DFT results

When Ni2Si2Yb (space group I4/mmm, tetragonal) is calculated with LDA, the conventional cell volume (10 atoms) is 142.2 Å³.
We ran PET-MAD-S 1.6 (machine-learned potential) on Sn2GeSiO8 (space group Imm2) and found that its conventional cell volume is 248.0 Å³, its number of formula units Z is 2 and its volume per atom is 10.33 Å³.
When Zr3MnAl3Si2 (space group P-62m) is calculated with r2SCAN+rVV10, the conventional cell volume is 148.8 Å³ and the number of formula units Z is 1.
When rhombohedral lithium zirconium phosphate is calculated with r²SCAN, the conventional cell volume (hexagonal axes) is 1486 Å³, the number of formula units Z is 6 and the volume per atom is 13.76 Å³.
We ran r²SCAN on MgNaSb (space group F-43m, cubic) and found that its conventional cell volume is 332.9 Å³, its number of atoms in the cell is 12 and its volume per atom is 27.74 Å³.
We ran PET-OMat-S (machine-learned potential) on CrGeV6 (space group R-3, rhombohedral) and found that its conventional cell volume (hexagonal axes, 24 atoms) is 318.0 Å³.
When CoIn8Y2 (space group P4/mmm, tetragonal) is calculated with GAM, the conventional cell volume (11 atoms) is 263.1 Å³ and the volume per atom is 23.92 Å³.
We ran r²SCAN on KLi2O4V (space group I-42m, tetragonal) and found that its conventional cell volume (Z = 2) is 198.9 Å³ and its volume per atom is 12.43 Å³.
When NiRu2Ti (space group P4/mmm, tetragonal) is calculated with MACE-MPA-0 (machine-learned potential), the conventional cell volume (4 atoms) is 53.60 Å³ and the volume per atom is 13.40 Å³.
We ran r²SCAN on AgF3 (silver trifluoride) (space group C2/c, monoclinic) and found that its conventional cell volume is 228.3 Å³ and its number of formula units Z is 4.
We ran SCAN on HfTiO4 (hafnium titanate) (space group P-4m2, tetragonal) and found that its conventional cell volume is 61.97 Å³ and its number of atoms in the cell is 6.
We ran r²SCAN on CaAgI2Br (space group C2) and found that its conventional cell volume (Z = 4) is 680.7 Å³ and its volume per atom is 34.03 Å³.
When FeSnSe3 (space group P-1) is calculated with r2SCAN+rVV10, the conventional cell volume (20 atoms) is 463.2 Å³ and the volume per atom is 23.16 Å³.
When CuNb2S6 (space group C2/m, monoclinic) is calculated with r2SCAN+rVV10, the conventional cell volume is 348.1 Å³, the number of atoms in the cell is 18 and the volume per atom is 19.34 Å³.
When Cd4SSe2Te (space group P3m1, trigonal) is calculated with r²SCAN, the conventional cell volume (8 atoms) is 236.2 Å³ and the volume per atom is 29.52 Å³.
We ran r2SCAN+rVV10 on Cl6CuMoRb2 (space group P-6m2, hexagonal) and found that its conventional cell volume is 489.2 Å³, its number of formula units Z is 2 and its volume per atom is 24.46 Å³.